Computed values

Compound  Space group  Method  net magnetisation without the 4f contribution [μB per formula unit]
DyCoGe  Pnma, No. 62  r2SCAN  0.00